First-principles data

Q: What does PET-MAD-S 1.6+D3(BJ) (machine-learned potential) give for orthorhombic ordered In<sub>0.75</sub>Ga<sub>0.25</sub>Sb in Amm2, #38?
A: The volume is 32.9 Å³ per atom.

Q: What does r2SCAN + SOC give for tetragonal BaInGeF in P4/nmm, #129 (remark: The undoped crystal's own electrons and holes change the coefficient by 10 μV/K or more up to 10²⁰ per cm³ at 300 K, up to 10²¹ at 600 K and up to 10²¹ at 900 K, and the second set's often at heavier doping and lower temperature too. Those values, of which some even have their sign reversed, hang on the overlap, and on giving electrons and holes the same relaxation time. r2SCAN can close a real gap. HSE06 gives these bands no gap)?
A: The undoped Seebeck coefficient (600 K) is 7 μV/K and the undoped Seebeck coefficient (900 K) is 14 μV/K.

Task: estimate the HSE06 result for tetragonal CsHBr<sub>2</sub> in I4/mcm, #140.
Answer: calculated least direct gap 5.83 eV, calculated band gap with spin-orbit coupling 5.64 eV and calculated least direct gap with spin-orbit coupling 5.64 eV

Task: estimate the HSE06 result for hexagonal La<sub>2</sub>CdCuSi<sub>2</sub> in P-6m2, #187.
Answer: bulk modulus 73 GPa

Task: estimate the HSEsol result for tetragonal InTlBi<sub>2</sub> in I-42d, #122.
Answer: density of states within about 0.2 eV of the Fermi level 0.068 states/eV per atom

Task: estimate the r2SCAN+rVV10 result for hexagonal PtSn(10-11) on top of zircon-type ZrSiO<sub>4</sub>(100) (remark: this method failed a lab check: work of separation).
Answer: work of separation 0.76 J/m²

Q: What does PBEsol give for monoclinic LaPdAl in C2/m, #12 (remark: without LO-TO splitting)?
A: The top optical phonon is 301 cm⁻¹.

Q: What does HSE06 give for monoclinic Sr<sub>4</sub>LaTi<sub>5</sub>O<sub>15</sub> in C2/m, #12?
A: The sizes of the largest moments within atomic spheres (Ti) is 0.13 μB.

Task: estimate the r2SCAN+rVV10 result for AsSe2 in C2 (at 300 K).
Answer: lattice thermal conductivity (a) 1.5 W/(m K), lattice thermal conductivity (b) 1.3 W/(m K) and lattice thermal conductivity (c) 0.67 W/(m K)

Q: What does r2SCAN+rVV10 with HSE06 band edges give for an Al-on-Ga antisite defect in cubic ordered Ga<sub>0.875</sub>Al<sub>0.125</sub>Sb in F-43m, #216 (24g position, fractional coordinates 0.0, 0.25, 0.25, growth environment where the defect forms most readily)?
A: The formation energy with Fermi level in mid gap is 0.04 eV.

Q: What does r2SCAN+rVV10 give for amorphous silicon boron aluminum germanium oxide (Si<sub>0.29</sub>B<sub>0.27</sub>Al<sub>0.25</sub>Ge<sub>0.19</sub>O<sub>1.74</sub>) (remark: a learned potential made the glass)?
A: The mean Born charge (Al) is 2.74 e, the mean Born charge (B) is 2.19 e, the mean Born charge (Ge) is 3.26 e, the mean Born charge (O) is -1.64 e and the mean Born charge (Si) is 3.27 e.

Q: What does PBEsol+DMFT give for rhombohedral TaW<sub>3</sub>Mo<sub>3</sub>Al in R3, #146?
A: The largest lasting moment of a d shell in the paramagnet is 0.050 μB, the largest instantaneous moment of a d shell is 1.742 μB and the mass enhancement of the quasiparticles is 1.048.

Q: What does PBEsol give for TiRu2MoN4 in P3m1?
A: The lowest optical phonon at the zone centre (negative if imaginary) is -144.8 cm⁻¹.

Q: What does r²SCAN give for triclinic K<sub>4</sub>MgW<sub>3</sub>O<sub>12</sub> in P-1, #2?
A: The energy of formation is -2.45 eV per atom.

Q: What does r²SCAN give for the neutral Zn vacancy in monoclinic ZnC<sub>4</sub>O<sub>4</sub>·2H<sub>2</sub>O in C2/c, #15 (Zn-rich growth conditions)?
A: The unrelaxed formation energy is 8.27 eV and the change of net moment is 2 μB.

Task: estimate the r²SCAN result for orthorhombic HfTi<sub>6</sub>Nb in Amm2, #38.
Answer: resistivity times mean free path along worst axis 40.5 ×10⁻¹⁶ Ω m²

Q: What does r2SCAN+rVV10 give for rhombohedral RbLiB<sub>2</sub>Br<sub>8</sub> in R-3, #148?
A: The field gradient Vzz (Rb) is 0.46 ×10²¹ V/m², the field gradient's asymmetry (Rb) is 0.00, the quadrupole coupling size (Rb) is 1.48 MHz, the highest NQR line (Rb) is 0.738 MHz, the field gradient Vzz (Li) is -0.008 ×10²¹ V/m² and the field gradient's asymmetry (Li) is 0.00.

Task: estimate the r²SCAN result for tetragonal La<sub>2</sub>PtCu<sub>3</sub>Sn<sub>4</sub> in P-4m2, #115.
Answer: field gradient's asymmetry (La) 0.99, quadrupole coupling size (La) 9.80 MHz and highest NQR line (La) 1.88 MHz

Task: estimate the r²SCAN result for monoclinic La<sub>7</sub>Pt<sub>5</sub> in C2/m, #12.
Answer: net moment 0.00 μB per atom

Task: estimate the r²SCAN result for orthorhombic CsZr<sub>14</sub>Ga<sub>4</sub>Si<sub>8</sub>Sb<sub>2</sub> in Immm, #71.
Answer: bulk modulus 100 GPa

Q: What does r²SCAN give for rhombohedral BaIrF<sub>6</sub> in R-3, #148?
A: The calculated least direct gap is 0.63 eV.

Q: What does r2SCAN+rVV10 give for monoclinic NiPSe<sub>4</sub> in C2/m, #12?
A: The layer net moment is 0.51 μB per formula unit, the layer thickness between outermost nuclei is 2.84 Å, the layer spacing in the crystal is 5.98 Å and the shortest contact between layers is 3.67 Å.

Q: What does r2SCAN+rVV10 give for Pnma Ru2Si(001) on P4/nmm SrTiN2(001)?
A: The shortest distance across is 1.87 Å and the interface dipole is 3.34 eV.

Task: estimate the r2SCAN+rVV10 result for triclinic NiCu<sub>2</sub>GeP<sub>4</sub> in P1, #1.
Answer: energy of formation -0.19 eV per atom